Simulation summary

According to r2SCAN, Cs2NaAgF6 in Fm-3m has a constant-volume heat capacity at 50 K of 73 J/(mol K), a constant-volume heat capacity at 100 K of 147 J/(mol K), a constant-volume heat capacity at 200 K of 208 J/(mol K), a constant-volume heat capacity at 298 K of 228 J/(mol K), a constant-volume heat capacity at 600 K of 244 J/(mol K) and a constant-volume heat capacity at 1000 K of 247 J/(mol K).

According to PBEsol+DMFT, tetragonal FeIr2Zn in P4/mmm, no. 123 has a Sommerfeld parameter γ of 29.640 mJ/(mol K²).